Calculated properties

r²SCAN run on a-Ni₅₀W₁₂B₃₈ (remark: a learned potential made the glass; not converged) finished: thermopower at 300 K = -0.1 μV/K